Computed values

Crystal & Symmetry & System & Functional & Remark & Result & experimental value \\
\hline
RbKNpBr$_{6}$ & P-31c, no. 163 & 237Np Mössbauer parameters & DFT-r2SCAN & - & Np Mössbauer isomer shift with respect to NpAl$_{2}$ -2 mm/s & - \\
PdIrVO$_{6}$ & P-31c, no. 163 & - & DFT-HSE06 & - & computed bandgap 0.8 eV & - \\
Ba$_{3}$MgRu$_{2}$O$_{9}$ & P-3m1, no. 164 & - & DFT-r2SCAN & - & Néel temperature 232 K; magnetic transition temperature (MFA) 413 K; Curie-Weiss temperature θ$_{CW}$ -581 K; energy span of the magnon dispersion 73 meV; speed of the fastest magnons 37 km/s; lowest spin-wave speed c$_{min}$ 25 km/s & - \\
tantalum aluminum bismuth oxide glass (Al/(Ta+Al+Bi) = 0.28, Bi/(Ta+Al+Bi) = 0.13) & - & - & r²SCAN+rVV10 & a learned potential made the glass & minimum thermal conductivity κ$_{min}$ at room temperature from the Cahill model 0.76 W m-1 K-1; high-temperature amorphous limit of thermal conductivity (Cahill–Pohl) 0.81 W m-1 K-1; longitudinal acoustic velocity 4.00 km/s; shear wave velocity 2.24 km/s & - \\
Sc2I3Br & C2/m & - & r²SCAN+rVV10 shifted to the HSE06 gap & - & index of refraction along b at a wavelength of 589 nm 1.70; n (λ = 589 nm, E at 56° to c) 2.41; n (λ = 589 nm, E at 20° to a) 2.70 & - \\
C$_{15}$H$_{12}$N$_{4}$OS & P-1, no. 2 & - & r²SCAN+rVV10 & - & principal component of the electric field gradient at the oxygen site 17.4 ×10²¹ V/m²; asymmetry parameter of the electric field gradient at O 0.78; absolute value of eQV_zz/h at the oxygen nucleus 10.8 MHz; maximum oxygen nuclear quadrupole resonance (NQR) frequency 2.95 MHz; principal component of the electric field gradient at the sulfur site -19.7 ×10²¹ V/m²; asymmetry parameter of the electric field gradient at S 0.91 & - \\
V$_{2}$CoNi & P4/mmm, no. 123 & - & DFT-PBEsol & - & volume 11 Å³/atom & - \\
ordered Cs$_{0.2}$K$_{0.8}$H & C2/m, no. 12 & -1.5% biaxial strain parallel to (001) & DFT-r2SCAN & - & lowest zone-center optical phonon frequency (negative if imaginary) 46.14 cm-1; average ε$_{∞}$ 2.687; directionally averaged long-wavelength refractive index 1.639 & - \\
monoclinic AlNbO$_{4}$ & - & for T = 600 K & DFT-r2SCAN & - & κ$_{ph}$ ∥ a 6.8 W m-1 K-1; lattice thermal conductivity κ$_{l}$ in the b direction 9.7 W m-1 K-1; κ$_{L}$,c 7.2 W m-1 K-1 & - \\
Zr$_{2}$Co$_{2}$Zn & Immm, no. 71 & - & DFT-r2SCAN & - & K$_{0}$ 141 GPa & - \\
Ba$_{2}$IrPdIn$_{4}$ & Amm2, no. 38 & - & PET-OMat-S (machine-learned potential) & - & volume 28 Å³/atom & - \\
chalcopyrite CuInS$_{2}$ & - & +2% biaxial strain parallel to (001) & SOGGA & - & lowest zone-center optical phonon frequency (negative if imaginary) 67.92 cm-1 & - \\
AgCuPu$_{2}$O$_{8}$ & P-1, no. 2 & - & DFT-r2SCAN & - & energy offset ΔE to the next same-spin valence band 0.10 eV & - \\
Rh$_{4}$GeSb$_{3}$ & Pm, no. 6 & - & DFT-r2SCAN & - & mean Bader atomic volume of rhodium 17.4 Å3; mean Bader atomic volume of germanium 15.4 Å3; mean Bader atomic volume of antimony 19.1 Å3 & - \\
FeAu & P4/mmm & - & DFT-r2SCAN & - & principal component of the electric field gradient at the iron site 7.45 ×10²¹ V/m²; asymmetry parameter of the electric field gradient at Fe 0.00 & - \\
ZrNb$_{2}$Mo$_{2}$ & Cmcm, no. 63 & - & DFT-r2SCAN & - & Zr 4d PDOS per atom integrated over occupied states 3.0; occupied Zr 4d band center relative to the Fermi level -1.71 eV; Nb 4d PDOS per atom integrated over occupied states 4.2; occupied Nb 4d band center relative to the Fermi level -1.85 eV; Mo 4d PDOS per atom integrated over occupied states 5.3; occupied Mo 4d band center relative to the Fermi level -1.76 eV & - \\
K8CaSe9 & Cm & middle pair & DFT-HSE06 & doubtful: it includes the strain energy of another functional's geometry & E(pair) − E(isolated defects) -1.185 eV & - \\
Sr3P3N7 & P2/c & - & DFT-r2SCAN & - & P 3p PDOS per atom integrated over occupied states 1.4; occupied P 3p band center relative to the valence band maximum -6.64 eV; N 2p PDOS per atom integrated over occupied states 4.5; occupied N 2p band center relative to the valence band maximum -3.06 eV & - \\
Li$_{2}$FeF$_{4}$ & P4/mmm, no. 123 & - & r²SCAN+U & - & total magnetic moment per atom 0.0 μB/atom & - \\
BaMg3GeBiF & P-3m1 & (0001) surface & r²SCAN+rVV10 & - & surface ionization potential (IP) 2.0 eV & - \\
zinc-blende AlAs & F-43m & +0.75% biaxial strain in the (001) plane & DFT-r2SCAN & - & lowest zone-center optical phonon frequency (negative if imaginary) 354.8 cm-1; κ$_{l}$,avg (300 K) 101.3 W m-1 K-1; κ$_{lat}$ ⊥ c at room temperature 102.1 W m-1 K-1; lattice thermal conductivity κ$_{L}$ along c at room temperature 99.80 W m-1 K-1; direction-averaged lattice contribution to the thermal conductivity at room temperature with every element isotopically pure 101.3 W m-1 K-1 & unstrained AlAs (F-43m): thermal conductivity 0.8 W/(cm K), or 80 W/(m K) (300 K); unstrained AlAs (sphalerite, F-43m): thermal conductivity 84 W/(m K) (300 K); unstrained AlAs (zincblende, F-43m): thermal conductivity 0.91 W/(cm K) (300 K) \\
Sr$_{4}$O$_{3}$F$_{2}$ & C2/m, no. 12 & - & DFT-r2SCAN & - & shear elastic modulus 31.8 GPa; Young's modulus E 82.5 GPa; Poisson ratio 0.30; D$_{calc}$ 4.25 g/cc; incompressibility K 66.8 GPa; universal anisotropy factor A$_{U}$ 0.64 & - \\
SrAgGe$_{2}$ & Pnma, no. 62 & - & DFT-r2SCAN & - & partial DOS of Sr 4d states at E$_{F}$ per eV and Sr atom 0.27; partial DOS of Ag 4d states at E$_{F}$ per eV and Ag atom 0.066; partial DOS of Ge 4s states at E$_{F}$ per eV and Ge atom 0.017; partial DOS of Ge 4p states at E$_{F}$ per eV and Ge atom 0.30 & - \\
VMnCoPt & Pmmm, no. 47 & - & DFT-r2SCAN & - & logarithmic volume derivative of the magnetic moment 1.14; incompressibility K 159 GPa & - \\